Sn4Ag3 (space group P-3m1) was studied in LAK (remark: doubtful: it includes the strain energy of another functional's geometry), where its ΔE_f equals 0.3 eV per atom.
A random solid solution of BaZrxTi1−xO3 (x = 0.095) (space group Pm-3m) was studied in DFT-r2SCAN (remark: The cell didn't keep the structure that is given, since the atoms of one kind of site moved 0.13 Å together, so its values are those of a distorted form), where its ΔE_f equals -3.4 eV per atom.
In2Au3MgY3 (space group Amm2) was studied in DFT-r2SCAN, where its ΔE_f equals -0.8 eV per atom.
HfScPTe (space group R3m) was studied in DFT-r2SCAN, where its ΔE_f equals -1.3 eV per atom.
Cs2LiAlAs2 (space group P-4m2) was studied in optB86b-vdW, where its ΔE_f equals -0.7 eV per atom.
SnZnAg2S3Se (space group P1) was studied in DFT-HSE06, where its ΔE_f equals -0.5 eV per atom.
Within DFT-r2SCAN, Al2MnSi (space group P6_3/mmc) is found to have a ΔE_f of -0.2 eV per atom.
Within DFT-PBEsol, TiTa2N3 (space group Amm2) is found to have a ΔE_f of -1.4 eV per atom.